Simulation summary

compound & space group & functional & result \\
\hline
InK$_6$Te$_4$Cl & P6$_3$mc, No. 186 & r²SCAN+rVV10 and r²SCAN & stiffness coefficient c$_{11}$ 36.9 GPa; stiffness coefficient c$_{12}$ 12.7 GPa; stiffness coefficient c$_{13}$ 10.3 GPa; stiffness coefficient c$_{33}$ 17.9 GPa; stiffness coefficient c$_{44}$ 10.2 GPa \\
Be$_2$Ho$_2$SiO$_7$ & P$\bar{4}$2$_1$m, No. 113 & r2SCAN meta-GGA & stiffness coefficient c$_{11}$ 330 GPa; stiffness coefficient c$_{12}$ 129 GPa; stiffness coefficient c$_{13}$ 95.7 GPa; stiffness coefficient c$_{33}$ 308 GPa; stiffness coefficient c$_{44}$ 85.1 GPa; stiffness coefficient c$_{66}$ 116 GPa \\
Cs$_3$SbBr$_6$ & P4$_2$/m, No. 84 & r²SCAN+rVV10 & stiffness coefficient c$_{16}$ -1.8 GPa \\
Ti2CuAg & P4mm & r2SCAN meta-GGA & stiffness coefficient c$_{11}$ 183 GPa; stiffness coefficient c$_{12}$ 108 GPa; stiffness coefficient c$_{13}$ 114 GPa; stiffness coefficient c$_{33}$ 177 GPa; stiffness coefficient c$_{44}$ 84.2 GPa; stiffness coefficient c$_{66}$ 88.7 GPa \\
B2 AlDy & - & r2SCAN meta-GGA & stiffness coefficient c$_{11}$ 87.2 GPa; stiffness coefficient c$_{12}$ 59.1 GPa; stiffness coefficient c$_{44}$ 73.8 GPa \\
double perovskite OsInCa$_2$O$_6$ & - & r2SCAN meta-GGA & stiffness coefficient c$_{46}$ 0.8 GPa \\
C12H12Br2CdN2 & C2/c & r²SCAN+rVV10 & stiffness coefficient c$_{46}$ 4.9 GPa \\
Sn$_6$PdY$_2$ & Cmmm, No. 65 & r2SCAN meta-GGA & stiffness coefficient c$_{11}$ 126 GPa; stiffness coefficient c$_{12}$ 41.8 GPa; stiffness coefficient c$_{13}$ 53.9 GPa; stiffness coefficient c$_{22}$ 105 GPa; stiffness coefficient c$_{23}$ 43.0 GPa; stiffness coefficient c$_{33}$ 111 GPa \\